Formula, Space group, Functional, Remark, Result
Cr2MgO5, No. 63, DFT (PBEsol), -, cell volume (32 atoms) 394.6 Å³
VYO4, No. 141, HSE06 hybrid DFT, -, cell volume 317.8 Å³; number of atoms in the cell 24
CsPuNbO6, Imma, r2SCAN meta-GGA, -, cell volume (36 atoms) 621.4 Å³; volume per atom 17.26 Å³
W2VCN2, No. 5, r2SCAN meta-GGA, -, cell volume (Z = 2) 116.7 Å³
Rb3CsOBr2, No. 71, DFT (PBEsol), -, cell volume 529.3 Å³; number of atoms in the cell 14
ZrNF, No. 43, r2SCAN meta-GGA, -, cell volume 602.4 Å³; number of atoms in the cell 48; volume per atom 12.55 Å³
Na2CdSiSeTe3, Cm, r2SCAN meta-GGA, -, cell volume (Z = 2) 498.6 Å³; volume per atom 31.16 Å³
NaGaBi, C2/m, r2SCAN meta-GGA, -, cell volume 351.6 Å³; number of formula units Z 4
FeSc2SiGe, No. 12, vdW-DF3-opt2, -, cell volume 325.5 Å³; number of formula units Z 4
SrHfPt, P4/nmm, HSE06 hybrid DFT, -, cell volume 165.1 Å³; number of atoms in the cell 6
2H-Ge, -, DFT (PBE), -, cell volume (4 atoms) 95.48 Å³
CoIrSi4, No. 123, r2SCAN meta-GGA, -, cell volume 82.67 Å³; number of formula units Z 1
TaRuRhCo, Pmmm, r2SCAN+rVV10, -, cell volume 54.26 Å³; number of atoms in the cell 4
C22H22I8N4S4, No. 2, r2SCAN+rVV10, -, cell volume (60 atoms) 913.8 Å³
C8H6F3NO, P-1, r2SCAN+D3(BJ)-ATM, -, cell volume 372.2 Å³; number of formula units Z 2; volume per atom 9.794 Å³
AlSiTe3, No. 162, r2SCAN+rVV10, -, cell volume (Z = 2) 291.6 Å³
MnPt2Al, Cmmm, DFT (PBEsol), not the ground state, cell volume (8 atoms) 113.6 Å³; volume per atom 14.21 Å³
Pb2K2Se3, No. 12, r2SCAN meta-GGA, -, cell volume 524.5 Å³; number of formula units Z 2
VLi2NaSi4O12, No. 4, r2SCAN meta-GGA, -, cell volume (Z = 2) 444.8 Å³
Li2PbRuCl8, P-1, r2SCAN+rVV10, -, cell volume (Z = 1) 283.8 Å³
Al8RuFe3Ti4, No. 215, DFT (PBEsol), -, cell volume 216.1 Å³; number of formula units Z 1
Pd3MoTi4, No. 123, r2SCAN meta-GGA, -, cell volume (8 atoms) 125.1 Å³; volume per atom 15.64 Å³
Ga2In2Sc3N7, No. 160, r2SCAN meta-GGA, -, "cell volume (hexagonal axes, Z = 3) 471.6 Å³"
zinc-blende CdS, F-43m, PET-OMat-S (machine-learned potential), -, cell volume 209.2 Å³; number of atoms in the cell 8
Al4YN5, No. 87, PET-OMAD-S (machine-learned potential), -, cell volume (Z = 2) 194.1 Å³; volume per atom 9.704 Å³
Au3AsSe4, No. 215, r2SCAN meta-GGA, -, cell volume 179.5 Å³; number of formula units Z 1
CdAs2, I4122, DFT (PBEsol), -, cell volume 295.9 Å³; number of atoms in the cell 12
CsAsH, C2/m, r2SCAN+rVV10, -, cell volume 332.3 Å³; number of formula units Z 4; volume per atom 27.69 Å³
W4S5Se3, No. 156, HSE06+D3(BJ), -, cell volume 210.6 Å³; number of formula units Z 1; volume per atom 17.55 Å³
SnMgPb3Te5, No. 160, r2SCAN meta-GGA, -, cell volume (hexagonal axes) 979.9 Å³; number of atoms in the cell 30
Ag2CdSiTeS3, Cm, r2SCAN meta-GGA, -, cell volume (Z = 2) 386.6 Å³; volume per atom 24.16 Å³
Hg2MgCs2S4, No. 72, r2SCAN+rVV10, -, cell volume (Z = 4) 1023 Å³